Computed values

1. ZnGeF6 [R-3]: r²SCAN E_hull 0.0 meV per atom, crystal binding energy relative to isolated atoms 3.98 eV atom⁻¹, ρ_calc 4.44 g/cm³
2. scheelite-type RbTcO4 [I4_1/a]: r²SCAN E_hull 0.0 meV per atom, crystal binding energy relative to isolated atoms 4.91 eV atom⁻¹, ρ_calc 3.67 g/cm³